DFT-r2SCAN predicts that La(CN2)Cl (space group P21/m) has a highest phonon frequency ω_max of 2179 1/cm, a highest longitudinal-optic mode frequency at the Brillouin zone centre of 2177 1/cm, a mean phonon frequency of 458 1/cm, a Debye temperature ΘD based on the mean phonon frequency ⟨ω⟩ of 878 K, a maximum phonon gap of 715 1/cm and an E_ZPE of 85.1 meV per atom.
DFT-r2SCAN gives La3NiRh6Pt2 (space group R-3m) a R(450 nm) of 56 %, a R(550 nm) of 60 %, a R(633 nm) of 63 % and a R(650 nm) of 64 %.
DFT-PBEsol gives Pd3NiSn2Sb6 (space group R-3) (+1.5% biaxial strain in the (10-10) plane) a density of states within about 0.4 eV of the Fermi energy of 0.436 states/eV per atom, a strain energy of 2.700 meV per atom and a mean biaxial stress (tension positive) of 1.350 GPa.
HISS+SOC gives MgPb4S3Se2 (space group I4/mmm) a calculated bandgap of 0.97 eV.